Computed values

LiCa5CoPd3N2 (Pmm2, No. 25); r2SCAN meta-GGA; unit cell volume: 222.6 Å³; number of formula units Z: 1; volume per atom: 18.55 Å³
MoRu3Al2 (P4/mmm, No. 123); DFT (PBEsol); cell volume: 81.60 Å³; number of formula units Z: 1
CdGeBi2 (I-42d, No. 122); DFT (PBEsol); volume of the conventional unit cell: 547.4 Å³; number of atoms in the cell: 16
HoIr2Si2 (I4/mmm); DFT (PBE); volume of the unit cell: 165.0 Å³; number of formula units Z: 2
HfZrNbN3 (Fmm2, No. 42); DFT (PBEsol); cell volume V (24 atoms): 269.3 Å³
H4Hg2N2BrCl (Pmm2, No. 25); r2SCAN+D3(BJ); conventional cell volume: 157.7 Å³; number of atoms in the cell: 10; volume per atom: 15.77 Å³
MgHg2ZnTe4 (P-4m2, No. 115); r2SCAN meta-GGA; conventional cell volume: 265.7 Å³; number of formula units Z: 1; volume per atom: 33.21 Å³
BaCuIrO5 (P-1, No. 2); r2SCAN meta-GGA; conventional cell volume: 209.1 Å³; number of formula units Z: 2